crystal, symmetry, functional, vibrational Helmholtz free energy at 50 K [meV/atom], vibrational Helmholtz free energy at 100 K [meV/atom], vibrational Helmholtz free energy at 200 K [meV/atom], vibrational Helmholtz free energy at 298 K [meV/atom], vibrational Helmholtz free energy at 600 K [meV/atom], vibrational Helmholtz free energy at 1000 K [meV/atom]
rhombohedral SrNi(SO₄)₂, "R-3, rhombohedral", r2SCAN+U, 91, 89, 80, 65, -14, -169
orthorhombic CuCoPtS₄, "Imma, orthorhombic", r2SCAN, 48, 46, 34, 14, -89, -284
SrMg2Pd, Cmcm, r2SCAN, 26, 20, -2, -37, -185, -441
orthorhombic LiNiAsO₄, "Pnma, orthorhombic", r2SCAN+U, 73, 72, 64, 50, -30, -190
rhombohedral GaRuF₆, "R-3, rhombohedral", r2SCAN, 57, 56, 46, 28, -66, -246
TiAl3-type VPt₃, -, r2SCAN, 26, 21, 0.0, -33, -178, -430
Ba2O(SO4), C2/m, r2SCAN, 71, 67, 51, 27, -80, -275
orthorhombic CsTmSiS₄, "P2₁2₁2₁, orthorhombic", r2SCAN+rVV10, 40, 36, 17, -12, -140, -369